We ran r2SCAN on an orthorhombic V$_{5}$GeSi$_{2}$(111) slab (No. 69) and found that its adsorption energy of whole H2 in r2SCAN is -0.58 eV.